Simulation summary

At the DFT-r2SCAN level, Cr8Co (I4/mmm) shows a formation energy relative to the convex hull of 72 meV per atom, an E_coh per atom of 3.55 eV atom⁻¹, a DOS at E_F of 0.53 per eV per atom, a γ_bare of 11.16 mJ/(mol K²) and a crystal density of 6.94 g/cm3.

At the DFT-r2SCAN level, Ca2Au4Zn3Sn (P-4m2) shows a formation energy relative to the convex hull of 49 meV per atom, an E_coh per atom of 3.08 eV atom⁻¹, a DOS at E_F of 0.41 per eV per atom, a γ_bare of 9.8 mJ/(mol K²), a crystal density of 9.39 g/cm3 and a DFT+SOC formation energy of -0.535 eV atom⁻¹.

According to DFT-r2SCAN, BiVO4 (Pbcn) has a Cv (T = 50 K) of 27.6 J/(mol K), a Cv (T = 100 K) of 58.2 J/(mol K), a Cv (T = 200 K) of 94.8 J/(mol K), a Cv (T = 298 K) of 114.6 J/(mol K), a Cv (T = 600 K) of 138.0 J/(mol K) and a Cv (T = 1000 K) of 145.2 J/(mol K).

At the DFT-r2SCAN level, LaMg8Pd4 (I4/mmm, No. 139) shows a formation energy relative to the convex hull of 51 meV per atom, an E_coh per atom of 3.10 eV atom⁻¹, a DOS at E_F of 0.49 per eV per atom, a γ_bare of 15.1 mJ/(mol K²) and a crystal density of 4.99 g/cm3.

At the DFT-r2SCAN level, CeLi2N2 (P-3m1, No. 164) shows a Cv (T = 50 K) of 11.0 J/(mol K), a Cv (T = 100 K) of 36.0 J/(mol K), a Cv (T = 200 K) of 78.0 J/(mol K), a Cv (T = 298 K) of 98.5 J/(mol K), a Cv (T = 600 K) of 117.0 J/(mol K) and a Cv (T = 1000 K) of 122.0 J/(mol K).

According to r²SCAN, quasi-harmonic to first order, at constant pressure, with the electrons' part, if any, Co2NiV (R-3m, No. 166) has a heat capacity at constant pressure at room temperature (r2SCAN) of 94.0 J/(mol K).

At the DFT-r2SCAN level, Sc4SnSiN (Cmcm) shows a formation energy relative to the convex hull of 76 meV per atom, an E_coh per atom of 5.23 eV atom⁻¹, a DOS at E_F of 0.75 per eV per atom, a γ_bare of 12.39 mJ/(mol K²), a crystal density of 4.20 g/cm3 and a DFT+SOC formation energy of -1.113 eV atom⁻¹.

According to DFT-r2SCAN, Ba3Ga4Sn7 (C2/m, No. 12) has a formation energy relative to the convex hull of 96 meV per atom, an E_coh per atom of 3.26 eV atom⁻¹, a DOS at E_F of 0.33 per eV per atom, a γ_bare of 11.1 mJ/(mol K²), a crystal density of 6.36 g/cm3 and a DFT+SOC formation energy of -0.384 eV atom⁻¹.

According to PBEsol+DMFT, Fe4Ga5Ni (P4/mmm, No. 123) has an electronic specific heat coefficient of 53.10 mJ/(mol K²).

According to DFT-r2SCAN, Al3Cr (C2/m, No. 12) has a formation energy relative to the convex hull of 56 meV per atom, an E_coh per atom of 3.71 eV atom⁻¹, a DOS at E_F of 0.38 per eV per atom, a γ_bare of 3.64 mJ/(mol K²) and a crystal density of 3.73 g/cm3.

According to harmonic phonons (r²SCAN+U, with PBEsol+U's Born charges), F5Li11NiO10V3 (C2, No. 5) has a r2SCAN+U top-to-bottom frequency ratio of the first phonon gap (1 if gapless) of 1, a vibrational zero-point energy at the r2SCAN+U level of 67.8 meV per atom, a vibrational entropy at 298 K (r2SCAN+U) of 486 J/(mol K), a r2SCAN+U harmonic constant-volume heat capacity at 298 K of 573 J/(mol K) and a harmonic volumetric heat capacity at 298 K (r2SCAN+U) of 3.76 MJ/(m³·K).

According to r²SCAN+U, Sr2CoGe2O7 (P-421m) has a Cv (T = 50 K) of 54 J/(mol K), a Cv (T = 100 K) of 119 J/(mol K), a Cv (T = 200 K) of 192 J/(mol K), a Cv (T = 298 K) of 232 J/(mol K), a Cv (T = 600 K) of 277 J/(mol K) and a Cv (T = 1000 K) of 290 J/(mol K).